First-principles data

[DFT (r2SCAN)] PrGeSi [No. 74] (remark: 4f moments left out): magnetization M = 0.00 μB/atom
[DFT (r2SCAN)] GaAl3N4 (gallium aluminum nitride) [No. 6] (remark: signs depend on the cell's orientation): piezoelectric stress coefficient e11 = 1.24 C m⁻², piezoelectric stress coefficient e12 = -0.55 C m⁻², piezoelectric stress coefficient e13 = -0.53 C m⁻², piezoelectric stress coefficient e15 = 0.00 C m⁻², piezoelectric stress coefficient e24 = -0.01 C m⁻², piezoelectric stress coefficient e26 = -0.32 C m⁻²